First-principles data

* CaAu2SiGe (Fmm2): r²SCAN D(E) averaged from about 0.4 eV below to about 0.4 eV above E_F 0.281 states/eV per atom
* Mg2Rh (#139), neutral missing Rh atom (V_{Rh}), calculated in a cell of 27 atoms: PBEsol D(E) averaged from about 0.4 eV below to about 0.4 eV above E_F 0.363 states/eV per atom
* AlAu8Zn2 (#12): mTASK D(E) averaged from about 0.4 eV below to about 0.4 eV above E_F 0.241 states/eV per atom
* Al4Ca2CuGa3 (#21), Hg on the Ga site (Hg_{Ga}) (5-fold site), 1 out of 9: PBEsol D(E) averaged from about 0.4 eV below to about 0.4 eV above E_F 0.281 states/eV per atom
* Au13Cu2 (P-1): WC (remark: doubtful) D(E) averaged from about 0.4 eV below to about 0.4 eV above E_F 0.257 states/eV per atom
* B5Al3PSb7 (Pmm2), -0.8% uniaxial strain along [100]: r²SCAN D(E) averaged from about 0.4 eV below to about 0.4 eV above E_F 0.065 states/eV per atom, strain energy E_s 0.607 meV/atom, uniaxial stress (tension positive) -1.066 GPa
* C6VZr5 (#164): r²SCAN D(E) averaged from about 0.4 eV below to about 0.4 eV above E_F 0.250 states/eV per atom
* AlHfNTiZr (#38), 1/1 SL: HISS D(E) averaged from about 0.4 eV below to about 0.4 eV above E_F 0.368 states/eV per atom
* As3PS4Y8 (#166), neutral As on the S site (As_{S}) (site 2 of 2), calculated in a cell of 32 atoms: PBEsol D(E) averaged from about 0.4 eV below to about 0.4 eV above E_F 0.295 states/eV per atom
* In3Se4 (#215), Al on the In site (Al_{In}), x_Al = 8.33%: r²SCAN (remark: doubtful) D(E) averaged from about 0.4 eV below to about 0.4 eV above E_F 0.331 states/eV per atom
* TaIr2Cu (P4/mmm): r²SCAN D(E) averaged from about 0.4 eV below to about 0.4 eV above E_F 0.263 states/eV per atom
* CrNi5 (#65): HSE06 D(E) averaged from about 0.4 eV below to about 0.4 eV above E_F 0.354 states/eV per atom, degree of spin polarisation around E_F -26.43 %, highest spin magnetic moment among all atomic sites 3.311 μB
* NbS7SeW3 (#156), under 4 GPa: GFN1-xTB (tight binding) D(E) averaged from about 0.4 eV below to about 0.4 eV above E_F 0.307 states/eV per atom
* HfW4Se10 (P-3m1): LDA D(E) averaged from about 0.4 eV below to about 0.4 eV above E_F 0.460 states/eV per atom
* Cr2TaV7W2 (#107): HSE06 D(E) averaged from about 0.4 eV below to about 0.4 eV above E_F 0.945 states/eV per atom, energy of mixing ΔE_mix (reference states: Ta4WCr and V4WCr, both in space group P4/mmm) 15.52 meV/atom
* IrO3 (iridium trioxide) (#167): r²SCAN D(E) averaged from about 0.4 eV below to about 0.4 eV above E_F 0.523 states/eV per atom
* Se8SnV2Zr (#10), Ta on the vanadium site (Ta_{V}) (site 1 of 2), 1 out of 4: rVV10 D(E) averaged from about 0.4 eV below to about 0.4 eV above E_F 0.529 states/eV per atom, degree of spin polarisation around E_F 49.99 %, total spin moment per cell 3.623 μB, highest spin magnetic moment among all atomic sites 1.640 μB
* NiTeO (P4/nmm): LDA D(E) averaged from about 0.4 eV below to about 0.4 eV above E_F 0.768 states/eV per atom
* Al4CdMgY6 (#123), 1/1 SL: r²SCAN D(E) averaged from about 0.4 eV below to about 0.4 eV above E_F 0.512 states/eV per atom
* AgPd3PtSr (#160): r²SCAN D(E) averaged from about 0.4 eV below to about 0.4 eV above E_F 0.568 states/eV per atom, highest Γ-point phonon frequency of the simulation cell 253.1 1/cm, energy of mixing ΔE_mix (reference states: SrPd4Ag and SrPt4Ag, both in space group F-43m) -2.237 meV/atom
* MnPt5 (#12): HSE06 (remark: not the ground state) D(E) averaged from about 0.4 eV below to about 0.4 eV above E_F 0.597 states/eV per atom, degree of spin polarisation around E_F -18.89 %, highest spin magnetic moment among all atomic sites 4.396 μB
* STa4Te7 (#6): r2SCAN+D3(BJ) D(E) averaged from about 0.4 eV below to about 0.4 eV above E_F 0.497 states/eV per atom
* Pt2W (#71), Mg on the W site (Mg_{W}), 1 out of 9: r2SCAN+D3(BJ) D(E) averaged from about 0.4 eV below to about 0.4 eV above E_F 0.485 states/eV per atom
* Ni2Si4Zr3 (#12), neutral missing Zr atom (V_{Zr}) (12-fold site), calculated in a cell of 27 atoms: PBEsol D(E) averaged from about 0.4 eV below to about 0.4 eV above E_F 0.497 states/eV per atom